Simulation summary

Compound & Symmetry & Case & Method & Result \\
\hline
SrCaO$_{2}$ & P4/mmm & at 300 K & r²SCAN & phonon frequency below which 50% of the heat is carried 77 cm^-1; phonon frequency below which 90% of the heat is carried 223 cm^-1 \\
gallium(III) arsenate (GaAsO$_{4}$) & C222$_{1}$ & at 600 K & r²SCAN & phonon frequency below which 50% of the heat is carried 47 cm^-1 \\
Mg$_{2}$Ge$_{3}$O$_{8}$ & C2/m & at 600 K & r²SCAN & phonon frequency below which 50% of the heat is carried 80 cm^-1; phonon frequency below which 90% of the heat is carried 226 cm^-1 \\
Ba$_{2}$MoO$_{3}$F$_{4}$ & Cc & at 300 K & r²SCAN & phonon frequency below which 50% of the heat is carried 42 cm^-1; phonon frequency below which 90% of the heat is carried 674 cm^-1 \\
K$_{2}$MgSnTe$_{4}$ & I$\bar{4}$2m & at 300 K & r2SCAN+rVV10 & phonon frequency below which 50% of the heat is carried 31 cm^-1; phonon frequency below which 90% of the heat is carried 81 cm^-1 \\
Y$_{2}$Bi$_{4}$S$_{9}$ & P$\bar{3}$c1 & at 300 K & r2SCAN+rVV10 & phonon frequency below which 50% of the heat is carried 26 cm^-1; phonon frequency below which 90% of the heat is carried 79 cm^-1 \\
Zr2Se3S & Pmn21 & at 300 K & r2SCAN+rVV10 & phonon frequency below which 50% of the heat is carried 39 cm^-1; phonon frequency below which 90% of the heat is carried 112 cm^-1 \\
Cu3CdTi4O12 & Im-3 & at 300 K & r²SCAN & phonon frequency below which 50% of the heat is carried 182 cm^-1; phonon frequency below which 90% of the heat is carried 327 cm^-1 \\
SrAlGeH & P3m1 & at 300 K & r²SCAN & phonon frequency below which 50% of the heat is carried 76 cm^-1; phonon frequency below which 90% of the heat is carried 133 cm^-1 \\
AlBS$_{3}$ & Cmc2$_{1}$ & at 300 K & r2SCAN+rVV10 & phonon frequency below which 50% of the heat is carried 80 cm^-1; phonon frequency below which 90% of the heat is carried 216 cm^-1 \\
La$_{2}$OSeF$_{2}$ & P6$_{3}$/m & at 600 K & r²SCAN & phonon frequency below which 50% of the heat is carried 53 cm^-1; phonon frequency below which 90% of the heat is carried 129 cm^-1 \\
CoRhAsO$_{6}$ & P$\bar{3}$1c & at 300 K & r2SCAN+U & phonon frequency below which 50% of the heat is carried 85 cm^-1; phonon frequency below which 90% of the heat is carried 203 cm^-1 \\